Computed values

BaGa4O7 (P63/m, no. 176) / r²SCAN / % change in a per 1% change in cell volume 0.33 / axial strain εc (%) at a volume strain of 1% 0.35
gamma-TeO2 (P212121) / r²SCAN / % change in a per 1% change in cell volume 0.39 / axial strain εb (%) at a volume strain of 1% 0.29 / axial strain εc (%) at a volume strain of 1% 0.32
LaVO4 (P21/c) / r²SCAN / % change in a per 1% change in cell volume 0.27 / axial strain εb (%) at a volume strain of 1% 0.33 / axial strain εc (%) at a volume strain of 1% 0.30
FeCo6Al5 (Cmmm) / r²SCAN / % change in a per 1% change in cell volume 0.35 / axial strain εb (%) at a volume strain of 1% 0.35 / axial strain εc (%) at a volume strain of 1% 0.29
CoSn2 (I4/mcm, no. 140) / r²SCAN / % change in a per 1% change in cell volume 0.31 / axial strain εc (%) at a volume strain of 1% 0.38
HgIn4P4S (R3m, no. 160) / r2SCAN+rVV10 / % change in a per 1% change in cell volume 0.35 / axial strain εc (%) at a volume strain of 1% 0.31
BiPO4 (P21/m) / r²SCAN / % change in a per 1% change in cell volume 0.45 / axial strain εb (%) at a volume strain of 1% 0.16 / axial strain εc (%) at a volume strain of 1% 0.43
BaMg2Sb2 (P-3m1, no. 164) / r2SCAN+rVV10 / % change in a per 1% change in cell volume 0.33 / axial strain εc (%) at a volume strain of 1% 0.34
CaMg2N2 (P-3m1, no. 164) / r²SCAN / % change in a per 1% change in cell volume 0.29 / axial strain εc (%) at a volume strain of 1% 0.41
ordered TiGe0.25Si1.75 (I212121, no. 24) / r²SCAN / % change in a per 1% change in cell volume 0.41 / axial strain εb (%) at a volume strain of 1% 0.24 / axial strain εc (%) at a volume strain of 1% 0.35
Ba2NdAlO5 (P21, no. 4) / r²SCAN / % change in a per 1% change in cell volume 0.39 / axial strain εb (%) at a volume strain of 1% 0.23 / axial strain εc (%) at a volume strain of 1% 0.31
beta-ZrSi (Cmcm) / r²SCAN / % change in a per 1% change in cell volume 0.39 / axial strain εb (%) at a volume strain of 1% 0.30 / axial strain εc (%) at a volume strain of 1% 0.31